Calculated properties

rhombohedral Rb$_{3}$Sc$_{3}$ThTe$_{8}$ (R-3m, rhombohedral) by r2SCAN+rVV10 → minimum scandium–tellurium bond distance d$_{min}$ 2.96 angstrom, minimum thorium–tellurium bond distance d$_{min}$ 3.13 angstrom, minimum rubidium–tellurium bond distance d$_{min}$ 3.61 angstrom
C15b ZrCu$_{5}$ (110) surface, top layer half a plane of Cu, then ZrCu$_{3}$ by r²SCAN → mean of the two principal surface stresses (tension positive) 2.1 N/m